Calculated properties

According to r2SCAN+U, MgVO2 [No. 166] has a wavenumber of the softest optical phonon of 266 cm^-1.